Within r2SCAN meta-GGA, Al₂Ca₃O₁₂Si₃ (Ia3̄d) is found to have a cell volume V of 1662 Å³, a number of formula units Z of 8 and a volume per atom of 10.39 Å³.

HLa₂OPb (P4/nmm) was studied in r2SCAN+rVV10, where its unit cell volume (10 atoms) equals 223.7 Å³.

Within r2SCAN meta-GGA, AgNiIn (I4mm) is found to have a cell volume V of 96.28 Å³ and a number of formula units Z of 2.

BCl₂KMgO₃Zn (R3) was studied in DFT (PBEsol), where its unit cell volume (hexagonal axes, Z = 3) equals 563.4 Å³.